Simulation summary

r²SCAN with spin–orbit coupling predicts that holes in La3WN5 in I4/mcm (remark: The undoped crystal's own electrons and holes change the coefficient by 10 μV/K or more up to 10¹⁸ per cm³ at 900 K, and the second set's often at heavier doping and lower temperature too. Those values hang on the gap, and on giving electrons and holes the same relaxation time. r2SCAN usually makes a gap too narrow. HSE06 gives these bands a gap of 1.57 eV) has a largest ratio of power factor to scattering time at 300 K of 28 ×10¹⁰ W/(m K² s), a largest ratio of power factor to scattering time at 600 K of 64 ×10¹⁰ W/(m K² s) and a largest ratio of power factor to scattering time at 900 K of 89 ×10¹⁰ W/(m K² s). HSE06 with spin–orbit coupling predicts that electrons in the conduction band of Sr(ClO3)2 in Fdd2 has a largest ratio of power factor to scattering time at 300 K of 9.9 ×10¹⁰ W/(m K² s), a largest ratio of power factor to scattering time at 600 K of 17 ×10¹⁰ W/(m K² s) and a largest ratio of power factor to scattering time at 900 K of 18 ×10¹⁰ W/(m K² s). HSE06 with spin–orbit coupling predicts that electrons in the conduction band of Li3BP2O8 in P-1 has a largest ratio of power factor to scattering time at 300 K of 3.3 ×10¹⁰ W/(m K² s), a largest ratio of power factor to scattering time at 600 K of 9.1 ×10¹⁰ W/(m K² s) and a largest ratio of power factor to scattering time at 900 K of 16 ×10¹⁰ W/(m K² s). HSE06 with spin–orbit coupling predicts that holes in hashemite (BaCrO4) has a largest ratio of power factor to scattering time at 300 K of 12 ×10¹⁰ W/(m K² s), a largest ratio of power factor to scattering time at 600 K of 17 ×10¹⁰ W/(m K² s) and a largest ratio of power factor to scattering time at 900 K of 18 ×10¹⁰ W/(m K² s). HSE06 with spin–orbit coupling predicts that holes in Mg6Bi2PN in Fm-3m has a largest ratio of power factor to scattering time at 300 K of 6.9 ×10¹⁰ W/(m K² s), a largest ratio of power factor to scattering time at 600 K of 24 ×10¹⁰ W/(m K² s) and a largest ratio of power factor to scattering time at 900 K of 41 ×10¹⁰ W/(m K² s). r²SCAN with spin–orbit coupling gives electrons in Zn3GeF8 in Cm a largest ratio of power factor to scattering time at 300 K of 12 ×10¹⁰ W/(m K² s), a largest ratio of power factor to scattering time at 600 K of 24 ×10¹⁰ W/(m K² s) and a largest ratio of power factor to scattering time at 900 K of 31 ×10¹⁰ W/(m K² s). HSE06 with spin–orbit coupling predicts that electrons in the conduction band of AgHg2InTe4 in I-42m has a largest ratio of power factor to scattering time at 300 K of 0.62 ×10¹⁰ W/(m K² s), a largest ratio of power factor to scattering time at 600 K of 1.9 ×10¹⁰ W/(m K² s) and a largest ratio of power factor to scattering time at 900 K of 4.0 ×10¹⁰ W/(m K² s). r²SCAN with spin–orbit coupling predicts that holes in MgHg4Se5 in I-4m2 (remark: The undoped crystal's own electrons and holes change the coefficient by 10 μV/K or more up to 10¹⁹ per cm³ at 300 K, up to 10²⁰ at 600 K and up to 10²⁰ at 900 K, and the second set's often at heavier doping and lower temperature too. Those values, of which some even have their sign reversed, hang on the gap, and on giving electrons and holes the same relaxation time. r2SCAN can close a real gap. HSE06 gives these bands a gap of 0.32 eV) has a maximum power factor per unit relaxation time (PF/τ) for Seebeck magnitudes ≥ 100 μV/K at 600 K of 16 ×10¹⁰ W/(m K² s). r²SCAN with spin–orbit coupling gives electrons in the conduction band of ThOS in P4/nmm a largest ratio of power factor to scattering time at 300 K of 3.3 ×10¹⁰ W/(m K² s), a largest ratio of power factor to scattering time at 600 K of 9.0 ×10¹⁰ W/(m K² s) and a largest ratio of power factor to scattering time at 900 K of 16 ×10¹⁰ W/(m K² s). HSE06 with spin–orbit coupling gives electrons in the conduction band of ScPS4 in P-1 a largest ratio of power factor to scattering time at 300 K of 8.6 ×10¹⁰ W/(m K² s), a largest ratio of power factor to scattering time at 600 K of 16 ×10¹⁰ W/(m K² s) and a largest ratio of power factor to scattering time at 900 K of 22 ×10¹⁰ W/(m K² s). HSE06 with spin–orbit coupling predicts that electrons in the conduction band of wakefieldite (YVO4) has a largest ratio of power factor to scattering time at 300 K of 4.4 ×10¹⁰ W/(m K² s), a largest ratio of power factor to scattering time at 600 K of 12 ×10¹⁰ W/(m K² s) and a largest ratio of power factor to scattering time at 900 K of 20 ×10¹⁰ W/(m K² s). r²SCAN with spin–orbit coupling predicts that holes in Li5NbO5 in C2/c has a largest ratio of power factor to scattering time at 300 K of 23 ×10¹⁰ W/(m K² s), a largest ratio of power factor to scattering time at 600 K of 34 ×10¹⁰ W/(m K² s) and a largest ratio of power factor to scattering time at 900 K of 36 ×10¹⁰ W/(m K² s).